Calculated properties

We ran r2SCAN+rVV10 on Ge2InNaO6 pyroxene and found that its M_tot per f.u. is 0.00 Bohr magnetons.